Simulation summary

compound; space group; functional; remark; result
ScCrTeO6; P-31c; r2SCAN+U; -; "vibrational entropy (50 K) 4.5 J/(mol K); vibrational entropy (100 K) 23.4 J/(mol K); vibrational entropy (200 K) 79.2 J/(mol K); vibrational entropy (298 K) 135.0 J/(mol K); vibrational entropy (600 K) 264.6 J/(mol K); vibrational entropy (1000 K) 372.6 J/(mol K)"
TaCo; Pm-3m; PBEsol+DMFT; not the ground state; electronic heat capacity coefficient γ 13.528 mJ/(mol K²)
Fe5B2P; I4/mcm; r²SCAN; -; "energy above hull 0.0 meV/atom; cohesive energy 5.18 eV/atom; states at Fermi level 0.57 per eV per atom; unenhanced Sommerfeld coefficient 10.80 mJ/(mol K²); density 7.11 g/cm³"
SrZrNbIr₂; I-4m2; r²SCAN; -; "energy above hull 14 meV/atom; cohesive energy 6.25 eV/atom; states at Fermi level 0.55 per eV per atom; unenhanced Sommerfeld coefficient 6.50 mJ/(mol K²); density 9.86 g/cm³; formation energy with spin-orbit coupling -0.621 eV/atom"